Computed values

Task: estimate the r2SCAN+rVV10 result for NdCaTe2 in #129.
Answer: Wulff shape elongation 1, equilibrium morphology flatness 1.098, fraction of the Wulff shape covered by the predominant {hkl} family 65 %, Wulff-shape surface energy Σγ_hkl A_hkl/ΣA_hkl 0.50 J m⁻², formation energy of a 5 nm nanoparticle -1.663 eV per atom and sphericity of the Wulff shape 0.81

Task: estimate the r2SCAN+rVV10 result for YRbTe2 in #194.
Answer: Wulff shape elongation 1.1, equilibrium morphology flatness 1, fraction of the Wulff shape covered by the predominant {hkl} family 46 %, Wulff-shape surface energy Σγ_hkl A_hkl/ΣA_hkl 0.50 J m⁻², formation energy of a 5 nm nanoparticle -1.511 eV per atom and sphericity of the Wulff shape 0.94

Q: What does r2SCAN+rVV10 give for Zn12Cu5La2 in #166?
A: The Wulff shape elongation is 1, the equilibrium morphology flatness is 1.011, the fraction of the Wulff shape covered by the predominant {hkl} family is 27 %, the Wulff-shape surface energy Σγ_hkl A_hkl/ΣA_hkl is 1.47 J m⁻², the formation energy of a 5 nm nanoparticle is -0.088 eV per atom and the sphericity of the Wulff shape is 0.97.

Q: What does r²SCAN give for AuPt8Ac3 in #160?
A: The Wulff shape elongation is 1, the equilibrium morphology flatness is 1.121, the fraction of the Wulff shape covered by the predominant {hkl} family is 23 %, the Wulff-shape surface energy Σγ_hkl A_hkl/ΣA_hkl is 1.24 J m⁻², the formation energy of a 5 nm nanoparticle is -0.770 eV per atom and the sphericity of the Wulff shape is 0.96.

Q: What does r2SCAN+rVV10 give for La2MgIn3 in Fmmm?
A: The Wulff shape elongation is 1.02, the equilibrium morphology flatness is 1.209, the Wulff-shape surface energy Σγ_hkl A_hkl/ΣA_hkl is 0.97 J m⁻², the formation energy of a 5 nm nanoparticle is -0.378 eV per atom and the sphericity of the Wulff shape is 0.95.

Q: What does r²SCAN give for CaMoO3 in Pnma?
A: The Wulff shape elongation is 1.003, the equilibrium morphology flatness is 1.05, the fraction of the Wulff shape covered by the predominant {hkl} family is 23 %, the Wulff-shape surface energy Σγ_hkl A_hkl/ΣA_hkl is 1.40 J m⁻², the formation energy of a 5 nm nanoparticle is -2.484 eV per atom and the sphericity of the Wulff shape is 0.96.